DFT results

## Rh3Fe (space group I4/mmm, tetragonal)
r2SCAN results
net magnetic moment: 0.00 μB/atom

## KCrI4 (space group R-3)
PBE results
net magnetic moment: 0.50 μB/atom

## bismuth copper oxysulfide (space group P4/nmm, tetragonal)
HSE06 results
net magnetic moment: 0.00 μB/atom

## Hf9Se (space group P-6m2, hexagonal)
r2SCAN results
net magnetic moment: 0.00 μB/atom

## WVNaO6 (space group Cm, monoclinic)
r2SCAN+rVV10 results
net magnetic moment: 0.00 μB/atom

## SnPtBr6 (space group R3, rhombohedral)
r2SCAN+rVV10 results
net magnetic moment: 0.00 μB/atom

## Li2MgGa (space group Fm-3m)
r2SCAN results
net magnetic moment: 0.00 μB/atom

## CoRbF4 (space group P4/mbm, tetragonal)
HSE06 results
net magnetic moment: 0.00 μB/atom